Formula; Space group; Method; Bulk modulus K [GPa]
Li₂ZnSiTe₄; I-4; r2SCAN+rVV10; 32
BaCuSi2; R-3m; PET-OMAD-S (machine-learned potential); 63